Computed values

gamma-CuI was studied in r²SCAN+D3, where its unit cell volume equals 213.8 Å³ and its number of atoms in the cell equals 8.
trirutile Cr2TeO6 was studied in r²SCAN+U, where its unit cell volume (18 atoms) equals 187.7 Å³.
Within r²SCAN+rVV10, Ba2Bi (I4/mmm) is found to have a unit cell volume of 532.0 Å³ and a number of atoms in the cell of 12.
Within r²SCAN-L, HMgOF (#31) is found to have a unit cell volume (Z = 2) of 68.99 Å³.
Within r2SCAN, fluorite-type PtGa2 (Fm-3m) is found to have a unit cell volume (12 atoms) of 209.0 Å³ and a volume per atom of 17.42 Å³.
SnPbS2 (#123) was studied in PBE, where its unit cell volume equals 104.5 Å³ and its number of formula units Z equals 1.
Within LDA, SnTiSrBaO6 (#47) is found to have a unit cell volume of 125.6 Å³ and a number of atoms in the cell of 10.
Hg4Mg2Se3S3 (#1) was studied in PET-OMat-S (machine-learned potential), where its unit cell volume equals 328.7 Å³ and its number of atoms in the cell equals 12.
Bi3NaO4Cl2 (#38) was studied in HSE06+D3, where its unit cell volume equals 350.6 Å³ and its number of formula units Z equals 2.
Within r2SCAN, Sn2Zn7Mg2TeO16 (#20) is found to have a unit cell volume of 1269 Å³, a number of atoms in the cell of 112 and a volume per atom of 11.33 Å³.
SnPtAlLi (#216) was studied in PBEsol, where its unit cell volume equals 256.3 Å³, its number of formula units Z equals 4 and its volume per atom equals 16.02 Å³.
SrSnGeSe3S (P21/m) was studied in r²SCAN+rVV10, where its unit cell volume (14 atoms) equals 375.3 Å³.
ordered Mg0.5Hg0.5O (#166) was studied in SCAN+rVV10, where its unit cell volume (hexagonal axes) equals 157.4 Å³, its number of atoms in the cell equals 12 and its volume per atom equals 13.12 Å³.
Within r2SCAN, Zn2LiF5 (#63) is found to have a unit cell volume of 387.5 Å³ and a number of formula units Z of 4.
Al4NbSc (#216) was studied in optB88-vdW, where its unit cell volume (24 atoms) equals 404.3 Å³.
Rb4Li2Pr4Bi5 (P-3m1) was studied in r2SCAN, where its unit cell volume equals 663.6 Å³ and its number of formula units Z equals 1.
Within PET-OMat-S (machine-learned potential), Ni2BaPAs (#107) is found to have a unit cell volume (10 atoms) of 194.7 Å³ and a volume per atom of 19.47 Å³.
Pt7Zr4Ge6 (#229) was studied in PET-OMAD-S (machine-learned potential), where its unit cell volume equals 561.5 Å³ and its number of formula units Z equals 2.
Within PBEsol, RuCo2Hf3B3 (#38) is found to have a unit cell volume (18 atoms) of 213.9 Å³.
BiY2 (#139) was studied in r²SCAN+rVV10, where its unit cell volume equals 352.1 Å³, its number of formula units Z equals 4 and its volume per atom equals 29.34 Å³.
Within r2SCAN, InPS3Se (#1) is found to have a unit cell volume (Z = 1) of 156.0 Å³ and a volume per atom of 25.99 Å³.
PbOsF6 (R-3m) was studied in r2SCAN, where its unit cell volume (hexagonal axes, 24 atoms) equals 329.6 Å³ and its volume per atom equals 13.74 Å³.
Within r2SCAN, GaInHf4N2 (#187) is found to have a unit cell volume of 128.4 Å³ and a number of formula units Z of 1.
Within r²SCAN+rVV10, Au2Ag4CuPd2 (#12) is found to have a unit cell volume (18 atoms) of 286.2 Å³.
Within PET-OMAD-S (machine-learned potential), Zn2MgN2 (#164) is found to have a unit cell volume (Z = 1) of 53.91 Å³ and a volume per atom of 10.78 Å³.
Al4Ag (#12) was studied in EAM (force field), where its unit cell volume equals 166.5 Å³ and its number of atoms in the cell equals 10.
Within CHGNet 0.3.0 (machine-learned potential), Hf2SnBaO6 (#25) is found to have a unit cell volume (10 atoms) of 147.3 Å³.
HgK2SiS3Se (#8) was studied in PBEsol+D3, where its unit cell volume (Z = 2) equals 405.7 Å³.
CuPt4Y (#216) was studied in r2SCAN, where its unit cell volume equals 415.7 Å³ and its number of formula units Z equals 4.
Within PBEsol, Sr4SbPBr2 (#119) is found to have a unit cell volume of 525.1 Å³ and a number of atoms in the cell of 16.
Cs2SnBr6 (P-3m1) was studied in r²SCAN+rVV10, where its unit cell volume equals 313.2 Å³ and its number of formula units Z equals 1.
Within r2SCAN, CaSr5O6 (#12) is found to have a unit cell volume of 398.6 Å³ and a number of formula units Z of 2.